First-principles data

Task: estimate the r2SCAN result for Ba2Pd4Zn3In (space group P-4m2).
Answer: average QTAIM atomic volume of Ba 25.5 Å3, average QTAIM atomic volume of Pd 23.9 Å3, average QTAIM atomic volume of Zn 16.8 Å3 and average QTAIM atomic volume of In 21.7 Å3

Q: What does r2SCAN+rVV10 with HSE06 band edges give for Fdd2 PtF4(010) on P4/nmm PbClF(001), fit 2?
A: The valence band offset (PtF4 relative to PbClF) is -0.730 eV and the conduction band offset (PtF4 relative to PbClF) is -1.72 eV.

Q: What does r2SCAN give for Co2PdGa3 (space group P4/mmm)?
A: The maximum ρλ over the transport axes is 16.5 ×10⁻¹⁶ Ω m² and the transport spin polarization is 49 %.

Task: estimate the HSE06 result for NbNi4Ga (space group C2/m) (remark: doubtful: it relaxed to a cell whose proportions differ from the given one's by over 8%).
Answer: average volume per atom 12.2 A^3/atom

Task: estimate the r2SCAN result for LaYGa2O6 (space group C2/c).
Answer: average volume per atom 14.0 A^3/atom

Task: estimate the HSE06 result for La on Si's site in amorphous Si4O5N2 (remark: this method missed its lab check in oxides; a learned potential made the glass; HSE06 spreads holes too much in silica).
Answer: std. dev. over sites, vertical level vs. VBM, 0 → -1 0.53 eV

Q: What does r2SCAN give for MgRh6In5 (space group Cmmm)?
A: The absorption cross section per unit volume of a small sphere in water from 400 to 700 nm is 19 μm²/μm³ and the absorption cross section per unit volume of a small sphere in water from 700 to 1350 nm is 6.5 μm²/μm³.

Q: What does r2SCAN give for Re2Au5Al2Si2 (space group I4/mmm)?
A: The net spin moment is 0.00 μB/atom.

Task: estimate the r2SCAN result for LiBa3TcO6 (space group C2/c).
Answer: μ_Tc 1.07 μ_B

Q: What does r2SCAN give for the (110) surface of SiB3 (space group Imma) (ending in B over 2 B, from the bulk band edges)?
A: The surface ionization potential (IP) is 4.89 eV.

Q: What does r2SCAN give for Ta4SnC2As (space group P-6m2)?
A: The calculated bandgap energy is 0.00 eV.

Task: estimate the r2SCAN+U result for K3UO4 (space group P2/c).
Answer: average volume per atom 17.9 A^3/atom